Simulation summary

compound  symmetry  theory  result
Ta7MnFe8Sb7Te  F-43m  DFT (r2SCAN)  maximum local magnetic moment 3.79 Bohr magnetons; J_s 0.08 T; E(lowest non-FM order) − E(FM) 15 meV per magnetic atom
InIrO4  P2/c  DFT (r2SCAN)  maximum local magnetic moment 0.70 Bohr magnetons; J_s 0.00 T; absolute value of the spin polarization at E_F 0.00 %; E(lowest non-FM order) − E(FM) -17 meV per magnetic atom